Formula, Space group, Functional, E_hull [meV per atom], E_coh [eV atom⁻¹], Mass per unit volume [g/cm3]
Ca2AgCoN2, Pmmm, r²SCAN, 130, 4.11, 4.72
SrMg2MnSe4, Cmcm, r²SCAN, 92, 3.79, 4.45